compound	symmetry	method	r2SCAN+SOC band gap [eV]
CdSr2I6	P-31m, No. 162	r²SCAN+SOC	2.64
GaSiO3	P-31m, No. 162	r²SCAN+SOC	4.58
CsKGa2Cl8	R-3	r²SCAN+SOC	5.34
BiCa2Cs2As	P4mm, No. 99	r²SCAN+SOC	1.33
LiNa2AsSe4	I-4, No. 82	r²SCAN+SOC	1.17
ZrSc3K3S8	R-3m, No. 166	r²SCAN+SOC	1.80
AcNaOSe	P4/nmm, No. 129	r²SCAN+SOC	3.00
In2AsP	I-42d	r²SCAN+SOC	0.55